crystal	space group	system	functional	strain-induced change in total energy [meV atom⁻¹]	average in-plane stress (σ_xx + σ_yy)/2 (tensile > 0) [GPa]
Al4SiGe3P4	#8	+1% biaxial strain in the (001) plane	DFT (PBEsol)	2.238	1.680